Simulation summary

| Formula | Space group | Case | Functional | Result |
|---|---|---|---|---|
| Cr1 F6 Sr1 | Fm-3m | - | r2SCAN+U | magnetisation μ0M 0.15 T |
| Ag2 Au4 Pd5(100) surface | P-1 | 14.3 Å slab | r2SCAN+SOC | calculated energy gap 0.0 eV |
| Rb1 S2 Sc1 | P63/mmc | constrained to the CsScS2 lattice | revM06 | calculated energy gap 4.3 eV |
| Co1 Fe1 Rh4 S8 | F-43m | - | DFT (r2SCAN) | E_form -0.6 eV per atom |